DFT results

Within the study of a defect in HSE06 (on r²SCAN+rVV10's structures), Y on the Nb site in triclinic NbSe<sub>2</sub>Cl<sub>2</sub> (P-1, No. 2) is found to have an E<sub>A</sub> − E<sub>VBM</sub> of the defect (HSE06) of 1.03 eV and a HSE06 energy separation between the deepest defect level and the nearest band edge of 0.85 eV.